DFT results

1. cubic LiCu2F4 [Fd-3m, cubic]: WC (remark: another spin order may be lower) magnetic moment 1.00 μB/formula unit
2. orthorhombic Zn3PbSn2P6 [Fdd2, orthorhombic]: r2SCAN+rVV10 magnetic moment 0.00 μB/formula unit
3. Sc7Pt2S2 [Imm2]: r2SCAN meta-GGA magnetic moment 0.50 μB/formula unit
4. Cu3InTe4 [P3m1]: r2SCAN meta-GGA magnetic moment 0.00 μB/formula unit
5. hexagonal HfCrGe [P-62m, hexagonal]: r2SCAN meta-GGA magnetic moment 2.0 μB/formula unit
6. rhombohedral Sc3N2H2 [R-3m, rhombohedral]: DFT (PBE) magnetic moment 0.00 μB/formula unit
7. ZrReAl [Cmcm]: DFT (PBE) magnetic moment 0.00 μB/formula unit
8. Mg3MnO4 [Cmmm]: HSE06 hybrid DFT magnetic moment 0.00 μB/formula unit
9. Ag4HgGe2S7 [Cc]: HSE06 hybrid DFT magnetic moment 0.00 μB/formula unit
10. monoclinic Cu2ZnSiTe2S2 [C2, monoclinic]: r2SCAN meta-GGA magnetic moment 0.00 μB/formula unit
11. hexagonal MgCoN [P-6m2, hexagonal]: r2SCAN meta-GGA magnetic moment 0.00 μB/formula unit
12. rhombohedral LiRuF6 [R-3, rhombohedral]: DD-PBE0 (remark: other calculations of this phase find no net moment) magnetic moment 3.00 μB/formula unit
13. rhombohedral PbFe2HfO6 [R32, rhombohedral]: r2SCAN meta-GGA (remark: not the ground state) magnetic moment 10.01 μB/formula unit
14. Al5Mo7N14 [Cmcm]: r2SCAN meta-GGA magnetic moment 0.00 μB/formula unit
15. Cs5GdS4 [I-4]: DFT (PBE) magnetic moment 7.0 μB/formula unit
16. trigonal Na2LiMnH6 [P-3m1, trigonal]: r2SCAN+rVV10 (remark: another spin order may be lower) magnetic moment 2.0 μB/formula unit